DFT results

r2SCAN with HSE06 band edges run on MgGa2SiAs4 (I-42m), P_Si finished: unpaired electron number in the q = +1 state = 0.00, unpaired electron number in the q = 0 state = 1, unpaired electron number in the q = -1 state = 0.00